Simulation summary

rhombohedral Co3Ga2Zn2 (space group R-3m, No. 166) by DFT (PBEsol) → cell volume V (hexagonal axes) 264.8 Å³, number of atoms in the cell 21, volume per atom 12.61 Å³
tetragonal YAuGa3 (space group I-4m2, No. 119) by DFT (r2SCAN) → cell volume V 188.8 Å³, number of formula units Z 2
orthorhombic CsBi3Se5 (space group Pnma, No. 62) by revTPSS → cell volume V 1196 Å³, number of formula units Z 4
WNiSi (space group Amm2) by DFT (PBE) → cell volume V 300.9 Å³, number of atoms in the cell 24
Mg2Cu2AsP (space group Imma) by DFT (r2SCAN) → cell volume V 376.8 Å³, number of atoms in the cell 24
ScY3O6 (space group P-3m1) by MACE-MPA-0 (machine-learned potential) → cell volume V (Z = 1) 150.2 Å³, volume per atom 15.03 Å³
hexagonal Pt2Ge (space group P63/mmc, No. 194) by DFT (r2SCAN) → cell volume V 94.18 Å³, number of atoms in the cell 6
orthorhombic Tb2Fe3Ge2Si3 (space group Ibam, No. 72) by DFT (PBE) → cell volume V 619.6 Å³, number of formula units Z 4
rhombohedral RaMoF6 (space group R-3m, No. 166) by DFT (PBEsol) → cell volume V (hexagonal axes) 371.2 Å³, number of atoms in the cell 24, volume per atom 15.47 Å³
tetragonal NaYTe4O10 (space group P42/nbc, No. 133) by DFT (r2SCAN) → cell volume V (Z = 4) 1085 Å³
monoclinic Ge13C3 (space group Cm, No. 8) by GFN1-xTB (tight binding) (remark: doubtful: it relaxed to a cell whose proportions differ from the given one's by over 8%) → cell volume V 640.0 Å³, number of formula units Z 2
CaYO2(NO2) (space group Cmm2) by hybrid DFT (HSE06) → cell volume V 208.7 Å³, number of formula units Z 2, volume per atom 14.91 Å³
orthorhombic Cs4F3Br (space group Pmmm, No. 47) by SOGGA11 → cell volume V (8 atoms) 378.6 Å³
monoclinic InGaAl2N4 (space group Pm, No. 6) by SevenNet-l3i5 (machine-learned potential) → cell volume V (8 atoms) 97.11 Å³
rhombohedral Cu3S8 (space group R-3, No. 148) by DFT (PBEsol) → cell volume V (hexagonal axes, 33 atoms) 544.5 Å³
cubic BaZrO3 (space group Pm-3m, No. 221) by hybrid DFT (HSE06) → cell volume V (Z = 1) 73.65 Å³
orthorhombic ZnIn2SnO6 (space group Ibca, No. 73) by hybrid DFT (HSE06) → cell volume V 987.2 Å³, number of atoms in the cell 80
corundum-type In2S3 by DFT (PBEsol) → cell volume V (hexagonal axes) 656.3 Å³, number of formula units Z 6
YF3 (space group P63/m) by hybrid DFT (HSE06) → cell volume V (8 atoms) 107.8 Å³
hexagonal SrMn3O4 (space group P63mc, No. 186) by r²SCAN+U → cell volume V (Z = 2) 239.4 Å³
tetragonal CuAlTiSe4 (space group I-4, No. 82) by SevenNet-l3i5+D3(BJ) (machine-learned potential) → cell volume V (14 atoms) 322.6 Å³
trigonal ZrNb2 (space group P-3m1, No. 164) by r²SCAN+D4 → cell volume V 58.29 Å³, number of formula units Z 1
tetragonal ordered Zn0.5Cd0.5Te (space group P-4m2, No. 115) by bond-order (force field) → cell volume V 122.4 Å³, number of atoms in the cell 4
monoclinic Pt2Fe2NiSi2 (space group Cm, No. 8) by DFT (r2SCAN) → cell volume V 180.4 Å³, number of formula units Z 2